Calculated properties

Compound  Space group  Theory  Result
K2Np4O13  I4/mmm  r²SCAN  density 7.05 g/cm^3; cohesive energy per atom 5.76 eV atom⁻¹
BaCd  R-3m  PET-OMAD-S (machine-learned potential)  arithmetic mean of the Voigt and Reuss shear moduli 13.04 GPa; Hill-averaged Young's modulus 32.96 GPa; single-crystal elastic constant C11 43.27 GPa; single-crystal elastic constant C12 14.65 GPa; single-crystal elastic constant C13 11.81 GPa; single-crystal elastic constant C33 46.22 GPa
K4CdSb2  R-3m  LDA  direction-averaged hole mass mh (harmonic mean) 1.431 m_e; arithmetic mean of the Voigt and Reuss shear moduli 6.41 GPa; Hill-averaged Young's modulus 16.76 GPa; single-crystal elastic constant C11 26.11 GPa; single-crystal elastic constant C12 8.40 GPa
Ti6In2H  P-3m1  r²SCAN  intrinsic resistivity at 300 K 120.5 μΩ·cm